Calculated properties

With r2SCAN+U, we obtain for Cs2NiO3 [Cmcm] a unit-cell volume (Z = 4) of 533.8 Å³ and a volume per atom of 22.24 Å³. With r2SCAN+rVV10, we obtain for C11H12ClFN2O2 [P-1] a unit cell volume (Z = 2) of 541.7 Å³ and a volume per atom of 9.340 Å³. Calculations on C3H5LiO4 [P21/c] with r2SCAN+rVV10 yield a cell volume V (52 atoms) of 472.2 Å³ and a volume per atom of 9.080 Å³. With r2SCAN+rVV10, we obtain for SiS2 [P3121] a unit-cell volume (Z = 3) of 190.7 Å³. Calculations on Si2CGe [Pmn21] with LDA yield a unit cell volume of 114.2 Å³ and a number of formula units Z of 2. With r2SCAN, we obtain for La4Ag2In5 [P2/m] a cell volume V (Z = 1) of 308.1 Å³. With r2SCAN+U, we obtain for RaNiO3 [Pnma] a conventional cell volume of 353.2 Å³ and a number of atoms in the cell of 20. Calculations on NaCaMo2O6 [Pmc21] with r2SCAN yield a cell volume V of 230.4 Å³ and a number of atoms in the cell of 20. With PW91, we obtain for spinel CdAl2S4 a conventional cell volume (56 atoms) of 1112 Å³ and a volume per atom of 19.85 Å³. Calculations on BiVO4 [Pmn21] with r2SCAN yield a unit cell volume of 178.2 Å³, a number of formula units Z of 2 and a volume per atom of 14.85 Å³. With LDA, we obtain for TaMoCSe2 [P3m1] a conventional cell volume (Z = 1) of 79.31 Å³. With r2SCAN+rVV10, we obtain for BaSn(BO3)2 [Pa-3] a volume of the conventional unit cell of 467.6 Å³, a number of atoms in the cell of 40 and a volume per atom of 11.69 Å³. With N12, we obtain for GaGe2P [I-42d] a unit-cell volume (16 atoms) of 344.4 Å³. Calculations on ScLiZnAl [F-43m] with SCAN yield a unit cell volume of 255.5 Å³, a number of formula units Z of 4 and a volume per atom of 15.97 Å³. Calculations on Cu2AsTe [P-6m2] with PBEsol yield a unit cell volume of 70.37 Å³ and a number of atoms in the cell of 4. With r2SCAN, we obtain for Hf12Os9Au5 [Cmmm] a unit-cell volume (Z = 2) of 911.6 Å³ and a volume per atom of 17.53 Å³. With r2SCAN+rVV10, we obtain for C5H9N5S [P21/c] a unit cell volume of 700.8 Å³, a number of atoms in the cell of 80 and a volume per atom of 8.760 Å³. With HSE06, we obtain for Ni5Pd [P4/mmm] a volume of the unit cell of 71.23 Å³ and a number of atoms in the cell of 6. Calculations on Pr2Ni17B3 [R-3m] with PBE yield a unit cell volume (hexagonal axes, 66 atoms) of 805.9 Å³. With r2SCAN, we obtain for UAuSi [P-6m2] a cell volume V of 63.87 Å³ and a number of atoms in the cell of 3. Calculations on V5Ga5Al2 [C2/m] with r2SCAN yield a cell volume V (24 atoms) of 350.6 Å³. Calculations on MoWSe4 [P-6m2] with rVV10 yield a volume of the unit cell (6 atoms) of 128.1 Å³. With LAK, we obtain for Y2BiO2 [I4/mmm] a unit cell volume of 210.9 Å³ and a number of formula units Z of 2. Calculations on Mg3BN3 [P63/m] with PBEsol yield a unit cell volume (14 atoms) of 141.1 Å³.